DFT results

With HSE, we obtain for the Na self-interstitial in orthorhombic BNa₂O₃Rb (Pmmn, orthorhombic) a (+/0) level relative to the valence band maximum of 4.70 eV and a (+/0) level's depth below the conduction band minimum of 0.15 eV.